First-principles data

compound	space group	theory	remark	result
rhombohedral LiGeP	R3m	DFT-PBEsol	-	volume of the conventional unit cell (hexagonal axes) 166.2 Å³; number of atoms in the cell 9; volume per atom 18.47 Å³
cubic Ba2RuAlO6	Fm-3m	r²SCAN+D3(BJ)	not the ground state	unit-cell volume (Z = 4) 488.2 Å³; volume per atom 12.21 Å³
tetragonal calcium hydride iodide (CaHI)	P4/nmm	rev-vdW-DF2	-	unit cell volume (6 atoms) 139.4 Å³
IrCo2AgAl4	R-3m	DFT-PBEsol	-	conventional cell volume (hexagonal axes, Z = 3) 311.3 Å³
NaLaCoO3	P4/mmm	r²SCAN+U	-	cell volume V (Z = 2) 166.2 Å³
scheelite-type sodium bismuth tungstate	I-4	DFT-r2SCAN	-	volume of the unit cell 317.8 Å³; number of formula units Z 2
cubic WRe	Pm-3m	DFT-PBE	-	unit-cell volume 30.93 Å³; number of formula units Z 1
cubic MoSI	F-43m	DFT-r2SCAN	-	volume of the unit cell (Z = 16) 1148 Å³; volume per atom 23.92 Å³
rhombohedral TiHf2Nb3C3	R3	DFT-HSE06	-	volume of the unit cell (hexagonal axes, 27 atoms) 390.7 Å³
orthorhombic Bi2NiRuO8	Cmmm	r²SCAN+U	-	cell volume V 292.8 Å³; number of formula units Z 2
BeCu2SnTe4	I-4	DFT-HSE06	-	unit-cell volume 434.9 Å³; number of atoms in the cell 16
tetragonal ordered Ba3Si0.5Ge0.5O5	I-42m	rigid-ion Morse (force field)	-	cell volume 623.7 Å³; number of atoms in the cell 36
vacancy-ordered double perovskite rubidium hexaiodoplatinate	-	DFT-r2SCAN	-	unit cell volume 1472 Å³; number of atoms in the cell 36
hexagonal LiIn7	P-6m2	MACE-MPA-0 (machine-learned potential)	-	volume of the unit cell 207.4 Å³; number of atoms in the cell 8
monoclinic NaNCO	Pm	rev-vdW-DF2	-	cell volume (Z = 2) 115.9 Å³; volume per atom 14.48 Å³
tetragonal BaHfSn2O6	P4mm	OFR2	-	unit-cell volume 139.6 Å³; number of formula units Z 1